DFT results

Task: estimate the r2SCAN result for EuCu (Pm3̄m, no. 221).
Answer: μ_0M_s 1.83 T and DOS spin polarization at E_F 41 %

Q: What does r2SCAN+rVV10 give for Na₃InCl₆ (P3̄1c, no. 163)?
A: The formation energy is -1.88 eV per atom.

Q: What does r2SCAN+rVV10 give for CdIn₂SiAs₄ (I4̄2m, no. 121)?
A: The B_0 is 65 GPa.

Task: estimate the r2SCAN+rVV10 result for SnN₂Se₂ (C2/m, no. 12) (remark: without LO-TO splitting).
Answer: highest phonon wavenumber at q = 0 (without LO–TO splitting) 2399 1/cm

Q: What does r2SCAN with spin–orbit coupling give for holes in AgCu(BF₄)₂ (P3̄m1, no. 164) (remark: The undoped crystal's own electrons and holes change the coefficient by 10 μV/K or more up to 10¹⁹ per cm³ at 600 K and up to 10²⁰ at 900 K, and the second set's often at heavier doping and lower temperature too. Those values, of which some even have their sign reversed, hang on the gap, and on giving electrons and holes the same relaxation time. r2SCAN usually makes a gap too narrow. HSE06 gives these bands a gap of 3.28 eV; The holes are so heavy that they may hop rather than move in bands, which the calculation assumes)?
A: The absolute Seebeck coefficient S(T = 900 K) at doping level N = 1e+18 cm⁻³ is -645 μV K⁻¹, the absolute Seebeck coefficient S(T = 900 K) at doping level N = 1e+19 cm⁻³ is -771 μV K⁻¹, the absolute Seebeck coefficient S(T = 900 K) at doping level N = 1e+20 cm⁻³ is 71 μV K⁻¹ and the absolute Seebeck coefficient S(T = 900 K) at doping level N = 1e+21 cm⁻³ is 296 μV K⁻¹.

Task: estimate the r2SCAN with HSE06 band edges result for the O vacancy in La₆MoO₁₂ (R3̄, no. 148) (site 18f at 0.04 0.18 0.89) (remark: further charges may be stable).
Answer: ZPL position for hole capture by a center of charge +1 2.52 eV, reorganization energy for hole capture by the q = +1 defect 0.82 eV, ⟨ħω⟩ (h⁺ capture, initial q = +1) 72 meV, lower bound on the Huang–Rhys factor S for hole capture in charge state +1 11.4, classical nonradiative hole-trapping barrier (defect charge +1 before capture) 0.89 eV and PL peak position for radiative hole capture by the +1 charge state 1.70 eV

Q: What does r2SCAN with HSE06 band edges give for F on S's site in chalcopyrite AgAlS2 (I-42d)?
A: The (+/-) charge transition level above the VBM is 2.26 eV and the (+/-) charge transition level below the CBM is 0.89 eV.

Task: estimate the r2SCAN with HSE06 band edges result for Ni on top of β-Ga₂O₃ (100) (remark: this method failed its lab check).
Answer: n-type SBH 0.49 eV and p-type SBH 3.70 eV
In experiments on Ni on Ga2O3 (β), the Schottky barrier for electrons is 1.1 eV (298 K, Ni/Au contact, ideality factor 1.08).